rVV10 run on stannite Cu2CoSnS4 finished: spin moment of cobalt = 1.94 μ_B
PBE0 run on full-Heusler Co2VGa finished: spin moment of cobalt = 1.57 μ_B, spin moment of vanadium = 0.75 μ_B